Simulation summary

1. Cd3HgZn4Se8 (R3m), at 3 GPa: r2SCAN meta-GGA hole effective mass mh* harmonically averaged over directions 0.324 m₀
2. tetragonal Li₂Mg₉Ni₄HfO₁₆ (I4/mmm): r2SCAN meta-GGA bulk modulus K 166 GPa
3. KTaO₃(110) (Pm3̄m) covered by Sc₅Si₃(101̄0) (P6₃/mcm): r2SCAN+rVV10 (remark: this method failed a lab check: work of separation) work of separation W_sep 2.29 J m⁻²
4. monoclinic YPt₂Al₃ (C2/m): r2SCAN meta-GGA optical reflectivity R at 450 nm 39 %, optical reflectivity R at 550 nm 55 %, optical reflectivity R at 633 nm 66 %, optical reflectivity R at 650 nm 67 %
5. tetragonal MgHf₂Nb (P4/mmm): r2SCAN meta-GGA main component Vzz of the EFG tensor at Mg -0.56 ×10²¹ V/m², EFG asymmetry (Mg) 0.00, Mg quadrupolar coupling magnitude 2.68 MHz, highest nuclear quadrupole resonance frequency of magnesium 0.803 MHz, main component Vzz of the EFG tensor at Hf 8.82 ×10²¹ V/m², EFG asymmetry (Hf) 0.00
6. VCu3 (I4/mmm): r2SCAN meta-GGA DOS near EF (about ±0.4 eV) 0.625 states/eV per atom
7. tetragonal CsRbCa₂Sb₂ (P4mm): r2SCAN meta-GGA lowest Γ-point phonon frequency excluding acoustic modes (imaginary reported as negative) 45.75 cm^-1, direction-averaged optical dielectric constant 5.474, static refractive index n(0) averaged over directions 2.340, signed birefringence (nε − nω) -0.139
8. CaP4O11 (Cmce), interstitial H: r2SCAN with HSE06 band edges E(−1/+1) - E_VBM 3.99 eV, E_CBM - E(−1/+1) 3.41 eV
9. orthorhombic V₅P₂N (Pbam): DFT-LDA formation energy per atom -1.08 eV atom⁻¹
10. tetragonal MgSn₄Te₅ (I4/m): r2SCAN+rVV10 D_calc 6.14 g/cm³, decomposition energy (negative if stable) 24 meV atom⁻¹, crystal binding energy relative to isolated atoms 3.23 eV atom⁻¹
11. trigonal Sr₃Fe₂GaO₉ (P3̄m1): r2SCAN meta-GGA ⟨μ_spin(Fe)⟩ including induced moments 3.49 μ_B
12. tetragonal AgInSiSe₄ (I4̄): r2SCAN+rVV10 centroid of the Ag-projected phonon DOS 77 cm^-1, centroid of the In-projected phonon DOS 123 cm^-1, centroid of the Si-projected phonon DOS 361 cm^-1, centroid of the Se-projected phonon DOS 148 cm^-1